{"compound": "HoRh", "space_group": "Pm-3m", "method": "PBE", "unit cell volume (2 atoms) [Å³]": 39.64}
{"compound": "Al1 Ga1 N2", "space_group": "R3m", "method": "PET-OMat-S (machine-learned potential)", "conventional cell volume (hexagonal axes) [Å³]": 134.3, "number of atoms in the cell": 12, "volume per atom [Å³]": 11.19}
{"compound": "Sc1 Se1", "space_group": "P6_3/mmc", "method": "r2SCAN", "cell volume [Å³]": 82.60, "number of atoms in the cell": 4}
{"compound": "Li3In2GaSn3", "space_group": "Imm2", "method": "r2SCAN", "unit-cell volume (18 atoms) [Å³]": 433.4}
{"compound": "S1 Si1 Y1", "space_group": "P31m", "method": "r2SCAN", "volume of the conventional unit cell [Å³]": 1407, "number of atoms in the cell": 63}
{"compound": "BaHg2", "space_group": "Imma", "method": "r2SCAN+SOC", "volume of the unit cell (Z = 4) [Å³]": 372.9}
{"compound": "Ce1 H2 I4 La1", "space_group": "P-6m2", "method": "r2SCAN+rVV10", "cell volume [Å³]": 236.1, "number of atoms in the cell": 8}
{"compound": "Al1 Ca2 Zn3", "space_group": "Cm", "method": "PET-OMAD-S (machine-learned potential)", "unit-cell volume (12 atoms) [Å³]": 246.6}